At the r²SCAN level, Sc₃IrGe₃ in Cmcm shows a hull distance of 79 meV atom⁻¹, a cohesion energy of 5.28 eV/atom, a DOS at the Fermi level of 0.66 per eV per atom, a Sommerfeld parameter γ from the bare DOS at EF of 10.92 mJ/(mol K²), a mass per unit volume of 7.17 g/cc and a heat of formation with spin-orbit effects included of -0.875 eV/atom. According to r²SCAN, ScAu₅Zn₄ in P4/mmm has a hull distance of 46 meV atom⁻¹, a cohesion energy of 3.07 eV/atom, a DOS at the Fermi level of 0.30 per eV per atom, a Sommerfeld parameter γ from the bare DOS at EF of 7.0 mJ/(mol K²), a mass per unit volume of 13.13 g/cc and a heat of formation with spin-orbit effects included of -0.379 eV/atom. According to r²SCAN, FePdSb₆ in C2/m has a hull distance of 0.0 meV atom⁻¹, a cohesion energy of 3.14 eV/atom, a DOS at the Fermi level of 0.003 per eV per atom, a Sommerfeld parameter γ from the bare DOS at EF of 0.056 mJ/(mol K²), a mass per unit volume of 7.51 g/cc and a heat of formation with spin-orbit effects included of -0.134 eV/atom. At the r²SCAN level, V₅Fe₆Al in Immm shows a hull distance of 71 meV atom⁻¹, a cohesion energy of 4.68 eV/atom, a DOS at the Fermi level of 0.90 per eV per atom, a Sommerfeld parameter γ from the bare DOS at EF of 25.4 mJ/(mol K²) and a mass per unit volume of 6.81 g/cc.